Computed values

compound & symmetry & expt. & method & remark & zone-center TO phonon frequency [cm-1] \\
\hline
rock-salt CaSe & Fm-3m & zone-centre TO phonon = 168 cm⁻¹ & DFT-LDA & - & 191 \\
BiCu3S3 & P212121 & - & r²SCAN+rVV10 & the highest polar mode's & 355 \\
gallium monophosphide & - & zone-centre TO phonon = 366 cm⁻¹ (table mostly at 300 K) & DFT-LDA & - & 365 \\